Simulation summary

- LiAcS₂ (P2₁/c, monoclinic): r2SCAN+rVV10 atomic volume 23.4 Å³ per atom
- (110) Ca₄P₂Te surface (I4̄2d, tetragonal), top layer half a layer of Te, then Ca, from the bulk band edges: HSE06 CBM depth below vacuum 1.94 eV
- Ir₂Al₅ (P6₃/mmc, hexagonal): r²SCAN theoretical band-gap energy 0.00 eV
- K2Mg5In3 (I4/mmm): r²SCAN Bader partial charge averaged over K sites 0.71 e, Bader partial charge averaged over Mg sites 1.20 e, Bader partial charge averaged over In sites -2.48 e